formula  symmetry  case  theory  result
HfTi$_4$Al$_2$C$_3$  R3m  point defect Sn$_\text{Al}$ (next to 6 Al, 3 Hf and 3 Ti), on 1 of 8 sublattice sites  PBEsol  density of states within about 0.4 eV of the Fermi level 0.331 states/eV per atom
Ba$_2$SnPbO$_6$  P4/mmm  (1+1) SL  PBEsol  density of states within about 0.4 eV of the Fermi level 0.330 states/eV per atom; shear modulus (Hill average) 79.82 GPa; Young's modulus (Hill average) 198.3 GPa; Poisson's ratio (Hill average) 0.242; longitudinal speed of sound in a polycrystal 5.488 km/s; transverse speed of sound in a polycrystal 3.201 km/s
CoCu$_{11}$  C2/m  +4.5% (010) biaxial strain  r2SCAN+rVV10  density of states within about 0.4 eV of the Fermi level 0.341 states/eV per atom; spin polarisation near the Fermi level -13.70 %; largest spin moment on one atom 1.935 μB
Zr$_2$SeS  C2/c  -  TM  density of states within about 0.4 eV of the Fermi level 0.602 states/eV per atom
NbPd5Al  P4/mmm  neutral Al interstitial, 28-atom cell  PBEsol  density of states within about 0.4 eV of the Fermi level 0.619 states/eV per atom
TaMoN  P4/nmm  point defect Sb$_\text{Mo}$, 12.5% Sb doping  r2SCAN  density of states within about 0.4 eV of the Fermi level 0.265 states/eV per atom
CaMg4Ag2  P42/mnm  -  HSE06  density of states within about 0.4 eV of the Fermi level 0.312 states/eV per atom
1T-PdTe$_2$  -  point defect P$_\text{Te}$, on 1 of 18 sublattice sites  PBEsol  density of states within about 0.4 eV of the Fermi level 0.421 states/eV per atom
D022 Pd$_3$In  -  point defect Pb$_\text{Pd}$ (site 2 of 2), on 1 of 24 sublattice sites  r2SCAN  density of states within about 0.4 eV of the Fermi level 0.410 states/eV per atom
hexagonal Ta$_2$N  P$\bar{3}$1m  -  LDA  density of states within about 0.4 eV of the Fermi level 0.385 states/eV per atom
UCoGe  Pnma  -  BEEF-vdW  density of states within about 0.4 eV of the Fermi level 1.554 states/eV per atom; spin polarisation near the Fermi level 51.41 %; largest spin moment on one atom 1.667 μB
BaMgCu2Si2  P-3m1  Zn substituting for Cu, 25% Zn  HSE06  density of states within about 0.4 eV of the Fermi level 0.316 states/eV per atom